PSr4Ta (F-43m, #216) was studied in DFT (r2SCAN), where its cell volume V equals 3393 Å³, its number of atoms in the cell equals 96 and its volume per atom equals 35.34 Å³. Within DFT-PBEsol, Al2AsGaN2 (I-4m2, #119) is found to have a cell volume V of 169.3 Å³, a number of atoms in the cell of 12 and a volume per atom of 14.11 Å³. CsF5Fe (P4/mmm, #123) was studied in r2SCAN+U, where its unit cell volume equals 131.2 Å³, its number of formula units Z equals 1 and its volume per atom equals 18.74 Å³. Mn2O5Sr2 (Ima2, #46) was studied in r2SCAN+U, where its conventional cell volume equals 480.6 Å³, its number of atoms in the cell equals 36 and its volume per atom equals 13.35 Å³. Within r2SCAN+rVV10, H2O3Sr2 (P-3m1, #164) is found to have a volume of the unit cell of 99.61 Å³ and a number of formula units Z of 1. CdNa2S3SeSi (P2, #3) was studied in hybrid DFT (HSE06), where its unit-cell volume equals 351.3 Å³ and its number of formula units Z equals 2. Within DFT-PBEsol, Mg2CdTe3 (Cc) is found to have a cell volume of 806.8 Å³ and a number of formula units Z of 4. Within r2SCAN+rVV10, GeNiSb (P2_1/c, #14) is found to have a unit cell volume (Z = 4) of 213.4 Å³. VTa2N3 (P-6m2) was studied in SevenNet-0 (machine-learned potential), where its unit cell volume equals 62.83 Å³ and its number of atoms in the cell equals 6. Rh (Fm-3m) was studied in WC, where its cell volume V equals 54.60 Å³ and its number of atoms in the cell equals 4. Hf2MoPd (Fm-3m, #225) was studied in PET-MAD-S 1.6 (machine-learned potential), where its cell volume V equals 286.0 Å³, its number of formula units Z equals 4 and its volume per atom equals 17.88 Å³. Within rVV10, C4Br4S3 (P-1) is found to have a cell volume V (Z = 2) of 491.4 Å³. Within PET-OMat-S (machine-learned potential), HLiSe (Cc, #9) is found to have a cell volume V of 223.5 Å³, a number of formula units Z of 4 and a volume per atom of 18.62 Å³. Within DFT-PBE, HfO6Ti2 (C2, #5) is found to have a unit cell volume (Z = 2) of 381.2 Å³ and a volume per atom of 21.18 Å³. CaPdSn6 (P4/mmm, #123) was studied in WC, where its unit cell volume equals 217.6 Å³ and its number of atoms in the cell equals 8. Within DFT (r2SCAN), Ba2CdAuZn4 (Pm) is found to have a unit cell volume (Z = 1) of 192.8 Å³. GaInSb2 (Ima2, #46) was studied in DFT-PBE, where its volume of the unit cell equals 1065 Å³ and its number of formula units Z equals 8. Within PET-OMat-S (machine-learned potential), AuHf (Pm-3m, #221) is found to have a cell volume V of 39.13 Å³ and a number of atoms in the cell of 2. Within DFT-PBE, PTa (P-6m2, #187) is found to have a unit cell volume (Z = 1) of 31.86 Å³ and a volume per atom of 15.93 Å³. Cd2SeTe (Ima2, #46) was studied in PET-MAD-S 1.6+D3(BJ) (machine-learned potential), where its conventional cell volume equals 1005 Å³, its number of formula units Z equals 8 and its volume per atom equals 31.42 Å³. MgAg4Sn (F-43m) was studied in PET-OMat-S (machine-learned potential), where its volume of the unit cell (Z = 4) equals 484.9 Å³ and its volume per atom equals 20.20 Å³. Within DFT (r2SCAN), C5HfTc4 (P6_3/mmc, #194) is found to have a unit-cell volume of 206.2 Å³ and a number of atoms in the cell of 20. CNSi2Zr4 (P-3m1, #164) was studied in HISS, where its conventional cell volume equals 124.2 Å³ and its number of atoms in the cell equals 8. GeN8Sn5 (R-3m, #166) was studied in PET-OMat-S (machine-learned potential), where its unit cell volume (hexagonal axes) equals 549.1 Å³ and its number of formula units Z equals 3.